DFT results

Task: estimate the r2SCAN+D3(BJ)-ATM result for Cs2KHS2O8 in C2/m (remark: doubtful).
Answer: directional harmonic mean hole mass ⟨1/mh*⟩⁻¹ 5.844 m0

Q: What does HISS give for C16H24B2P2 in P-1 (at 0.5 GPa) (remark: doubtful)?
A: The directional harmonic mean hole mass ⟨1/mh*⟩⁻¹ is 2.072 m0.

Task: estimate the WC result for Li2NbVS4 in P-6m2.
Answer: directional harmonic mean hole mass ⟨1/mh*⟩⁻¹ 0.827 m0

Task: estimate the vdW-DF-C09 result for Hf3ZrO8 in P-4m2 (biaxially strained by -3% in the (001) plane, cell otherwise fixed).
Answer: directional harmonic mean hole mass ⟨1/mh*⟩⁻¹ 1.116 m0

Task: estimate the SCAN result for Cs2K2CdP2 in R-3m.
Answer: directional harmonic mean hole mass ⟨1/mh*⟩⁻¹ 1.470 m0

Task: estimate the EV93 result for HgZn2S2Se in R3m.
Answer: directional harmonic mean hole mass ⟨1/mh*⟩⁻¹ 0.337 m0

Q: What does LDA give for IrSF in P3m1?
A: The directional harmonic mean hole mass ⟨1/mh*⟩⁻¹ is 1.382 m0.

Task: estimate the r2SCAN+D3(BJ) result for AlS in C2/m.
Answer: directional harmonic mean hole mass ⟨1/mh*⟩⁻¹ 1.375 m0

Task: estimate the PBEsol result for SrYAgSe3 in C2/m.
Answer: directional harmonic mean hole mass ⟨1/mh*⟩⁻¹ 0.294 m0, polycrystalline shear modulus in the Voigt-Reuss-Hill approximation 27.01 GPa, aggregate Young's modulus Y (VRH) 69.70 GPa, Poisson's ratio from the Hill-averaged bulk and shear moduli 0.290, aggregate compressional wave velocity VP 3.990 km/s and transverse sound velocity vt of the polycrystalline aggregate 2.169 km/s

Task: estimate the MVS result for TiRuAl2 in F-43m.
Answer: directional harmonic mean hole mass ⟨1/mh*⟩⁻¹ 0.625 m0

Task: estimate the r2SCAN result for K2GaYO4 in P2/m (remark: doubtful).
Answer: directional harmonic mean hole mass ⟨1/mh*⟩⁻¹ 1.118 m0

Q: What does PBEsol give for BaPdTe2O6 in C2/c?
A: The directional harmonic mean hole mass ⟨1/mh*⟩⁻¹ is 1.598 m0, the polycrystalline shear modulus in the Voigt-Reuss-Hill approximation is 12.61 GPa, the aggregate Young's modulus Y (VRH) is 34.33 GPa, the Poisson's ratio from the Hill-averaged bulk and shear moduli is 0.361 and the aggregate compressional wave velocity VP is 3.236 km/s.

Q: What does r2SCAN+D3(BJ) give for MgInAlSe4 in I-4 (remark: doubtful)?
A: The directional harmonic mean hole mass ⟨1/mh*⟩⁻¹ is 1.472 m0.

Q: What does r2SCAN give for K3Rb3H4Br2 in C2 (remark: doubtful)?
A: The directional harmonic mean hole mass ⟨1/mh*⟩⁻¹ is 3.222 m0.

Task: estimate the r2SCAN result for ThZrTiO6 in Cm.
Answer: directional harmonic mean hole mass ⟨1/mh*⟩⁻¹ 1.587 m0

Q: What does r2SCAN-L give for C2H16B9N in P21?
A: The directional harmonic mean hole mass ⟨1/mh*⟩⁻¹ is 3.458 m0.

Task: estimate the PBEsol result for AgGa5S4Se4 in P-42m.
Answer: directional harmonic mean hole mass ⟨1/mh*⟩⁻¹ 0.729 m0, polycrystalline shear modulus in the Voigt-Reuss-Hill approximation 19.98 GPa, aggregate Young's modulus Y (VRH) 51.51 GPa, elastic tensor component C11 65.96 GPa, elastic tensor component C12 42.04 GPa and elastic tensor component C13 27.54 GPa

Q: What does PBEsol give for Rb2InScS4 in P2/m (remark: doubtful)?
A: The directional harmonic mean hole mass ⟨1/mh*⟩⁻¹ is 1.034 m0.

Task: estimate the r2SCAN result for Cs4Ca4AsPSb2 in Aem2 (at 1.5 GPa) (remark: doubtful).
Answer: directional harmonic mean hole mass ⟨1/mh*⟩⁻¹ 2.816 m0

Task: estimate the r2SCAN result for Ga7N2P5 in I-4m2 (under uniaxial strain of +1.5% in the [001] direction).
Answer: directional harmonic mean hole mass ⟨1/mh*⟩⁻¹ 0.217 m0, total energy per atom referenced to zero strain 1.423 meV/atom and tension-positive uniaxial stress 1.759 GPa

Task: estimate the rVV10 result for CH4N2Se in Pnma (on the lattice of CH4N2S) (remark: doubtful).
Answer: directional harmonic mean hole mass ⟨1/mh*⟩⁻¹ 0.890 m0

Q: What does r2SCAN give for Mg2Zn2S2SeTe in Pm?
A: The directional harmonic mean hole mass ⟨1/mh*⟩⁻¹ is 0.427 m0, the highest zone-center phonon frequency of the computed cell is 350.8 1/cm and the mixing enthalpy with respect to Pm Zn4S2SeTe and Pm Mg4S2SeTe is -2.665 meV/atom.

Q: What does r2SCAN+rVV10 give for Sr3Ti2SnO9 in P-3m1?
A: The directional harmonic mean hole mass ⟨1/mh*⟩⁻¹ is 1.116 m0.

Task: estimate the rVV10 result for BiAs7Se12 in Pm.
Answer: directional harmonic mean hole mass ⟨1/mh*⟩⁻¹ 0.395 m0

Task: estimate the r2SCAN result for Sc2GaAlO6 in R-3.
Answer: directional harmonic mean hole mass ⟨1/mh*⟩⁻¹ 1.183 m0, polycrystalline shear modulus in the Voigt-Reuss-Hill approximation 93.89 GPa, aggregate Young's modulus Y (VRH) 238.1 GPa, elastic tensor component C11 381.2 GPa, elastic tensor component C12 173.4 GPa and elastic tensor component C13 73.21 GPa

Q: What does r2SCAN give for Cu4Ca2SiGeS8 in Amm2?
A: The directional harmonic mean hole mass ⟨1/mh*⟩⁻¹ is 0.850 m0.

Q: What does PBEsol give for InAl2NP2 in Imm2 (remark: doubtful: two programs disagree under PBEsol)?
A: The directional harmonic mean hole mass ⟨1/mh*⟩⁻¹ is 0.504 m0.

Q: What does SOGGA give for CaHgO2 in P63/mmc?
A: The directional harmonic mean hole mass ⟨1/mh*⟩⁻¹ is 1.179 m0.

Task: estimate the LDA result for C12H36Cl12O6S6Tc3 in P-1 (remark: doubtful).
Answer: directional harmonic mean hole mass ⟨1/mh*⟩⁻¹ 7.095 m0

Task: estimate the HSE06+D3 result for WSBr4 in P-1 (at p = 1 GPa) (remark: doubtful).
Answer: directional harmonic mean hole mass ⟨1/mh*⟩⁻¹ 1.634 m0

Q: What does vdW-DF2 give for SnSb4Te7 in P-3m1 (remark: doubtful: the gap is so narrow that the bands may be inverted)?
A: The directional harmonic mean hole mass ⟨1/mh*⟩⁻¹ is 0.148 m0.

Q: What does r2SCAN give for Cs4STe in R-3m (remark: doubtful)?
A: The directional harmonic mean hole mass ⟨1/mh*⟩⁻¹ is 2.411 m0.